BaLiRbCl<sub>4</sub> (No. 11)
functional: r2SCAN+rVV10
m*<sub>h</sub>,b: 0.57 m_e
m*<sub>h</sub>,∥c: 19 m_e
m<sub>h</sub>* normal to the bc plane: 28 m_e

Gd<sub>3</sub>RbF<sub>10</sub> (No. 186)
functional: r2SCAN meta-GGA
m* of holes parallel to the (001) plane: 25 m_e

MnRbSb (No. 129)
functional: r2SCAN+rVV10
m* of holes parallel to the (001) plane: 0.56 m_e

CoSrAsO<sub>6</sub> (No. 149)
functional: r2SCAN+U
m* of holes parallel to the (001) plane: 2.8 m_e
m*<sub>h</sub>,∥c: 3.7 m_e

NaAsTeO6 (P-31c)
functional: r2SCAN meta-GGA
m* of holes parallel to the (001) plane: 10 m_e
m*<sub>h</sub>,∥c: 5.1 m_e

Ba2ZrS4 (Pnma)
functional: r2SCAN+rVV10
m*<sub>h</sub>,b: 0.67 m_e
m*<sub>h</sub>,∥c: 3.1 m_e
m*<sub>h</sub>,a: 4.0 m_e

Rb3LiPtO4 (C2/c)
functional: r2SCAN meta-GGA
hole effective mass along a direction 25° from [101]: 6.6 m_e
m*<sub>h</sub>,b: 13 m_e

Nb<sub>2</sub>Cs<sub>3</sub>Cl<sub>9</sub> (No. 194)
functional: r2SCAN+rVV10
m* of holes parallel to the (001) plane: 3.4 m_e
m*<sub>h</sub>,∥c: 16 m_e

HgAg<sub>2</sub>OCl<sub>2</sub> (No. 36)
functional: r2SCAN meta-GGA
m*<sub>h</sub>,a: 1.5 m_e
m*<sub>h</sub>,∥c: 2.6 m_e
m*<sub>h</sub>,b: 3.3 m_e

PuAuBaTe<sub>3</sub> (No. 63)
functional: r2SCAN+rVV10
m*<sub>h</sub>,∥c: 0.47 m_e
m*<sub>h</sub>,a: 0.65 m_e
m*<sub>h</sub>,b: 1.4 m_e

C<sub>8</sub>H<sub>4</sub>Cl<sub>2</sub>N<sub>2</sub> (No. 15)
functional: r2SCAN+rVV10
effective mass of holes at 11° to the a-axis: 2.0 m_e
hole mass 11° off the ab-plane normal: 3.4 m_e
m*<sub>h</sub>,b: 4.4 m_e

BaTe<sub>3</sub>S<sub>6</sub> (No. 36)
functional: r2SCAN+rVV10
m*<sub>h</sub>,a: 0.28 m_e
m*<sub>h</sub>,∥c: 0.62 m_e
m*<sub>h</sub>,b: 4.1 m_e

C<sub>12</sub>H<sub>13</sub>NO<sub>5</sub> (No. 2)
functional: r2SCAN+rVV10
hole effective mass along a direction 6° from [1−11]: 1.6 m_e
hole effective mass along a direction 15° from [11−1]: 3.4 m_e

MnMgLa<sub>2</sub>O<sub>6</sub> (No. 12)
functional: r2SCAN+U
m*<sub>h</sub>,b: 1.9 m_e
effective mass of holes at 11° to the a-axis: 5.6 m_e
hole mass 11° off the ab-plane normal: 7.4 m_e

MnK<sub>2</sub>Cl<sub>5</sub> (No. 107)
functional: r2SCAN+U+rVV10
m* of holes parallel to the (001) plane: 3.1 m_e
m*<sub>h</sub>,∥c: 1.6 m_e

InNbP<sub>2</sub>O<sub>8</sub> (No. 12)
functional: r2SCAN meta-GGA
m*<sub>h</sub>,a: 2.4 m_e
m*<sub>h</sub>,b: 6.8 m_e
m*<sub>h</sub>,∥c: 13 m_e